* trigonal Mn8Ru3W (P3m1, no. 156): DFT (r2SCAN) field gradient Vzz (W) -8.78 ×10²¹ V/m², field gradient's asymmetry (W) 0.28
* rhombohedral C2O6PbRb2 (R-3m, no. 166): DFT (r2SCAN) field gradient Vzz (C) 2.94 ×10²¹ V/m², field gradient's asymmetry (C) 0.00, field gradient Vzz (O) -12.9 ×10²¹ V/m², field gradient's asymmetry (O) 0.93, quadrupole coupling size (O) 7.96 MHz, highest NQR line (O) 2.13 MHz
* LaAg2InF8 (P2/m): DFT (r2SCAN) field gradient Vzz (In) 8.21 ×10²¹ V/m², field gradient's asymmetry (In) 0.07, quadrupole coupling size (In) 153 MHz, highest NQR line (In) 25.5 MHz
* monoclinic CrS6Ti2 (C2/m, no. 12): r²SCAN+rVV10 field gradient Vzz (Cr) -3.15 ×10²¹ V/m², field gradient's asymmetry (Cr) 0.89, quadrupole coupling size (Cr) 11.4 MHz, highest NQR line (Cr) 6.43 MHz, field gradient Vzz (Ti) -2.24 ×10²¹ V/m², field gradient's asymmetry (Ti) 0.13
* Ba2TlPb (P21/m): DFT (r2SCAN) field gradient Vzz (Tl) -8.22 ×10²¹ V/m², field gradient's asymmetry (Tl) 0.96, field gradient Vzz (Pb) -27.8 ×10²¹ V/m², field gradient's asymmetry (Pb) 0.61
* La3In2Ge (P-3m1): DFT (r2SCAN) field gradient Vzz (In) -5.35 ×10²¹ V/m², field gradient's asymmetry (In) 0.00, quadrupole coupling size (In) 99.9 MHz, highest NQR line (In) 16.7 MHz, field gradient Vzz (Ge) 8.29 ×10²¹ V/m², field gradient's asymmetry (Ge) 0.00
* monoclinic C2H6Cl4STe (P21/c, no. 14): r²SCAN+rVV10 field gradient Vzz (Te) 11.6 ×10²¹ V/m², field gradient's asymmetry (Te) 0.55, field gradient Vzz (S) -15.8 ×10²¹ V/m², field gradient's asymmetry (S) 0.83, quadrupole coupling size (S) 26.4 MHz, highest NQR line (S) 14.7 MHz
* monoclinic Ag2La2Mg3 (C2/m, no. 12): DFT (r2SCAN) field gradient Vzz (La) 4.13 ×10²¹ V/m², field gradient's asymmetry (La) 0.43, quadrupole coupling size (La) 20.6 MHz, highest NQR line (La) 4.33 MHz, field gradient Vzz (Ag) 10.7 ×10²¹ V/m², field gradient's asymmetry (Ag) 0.22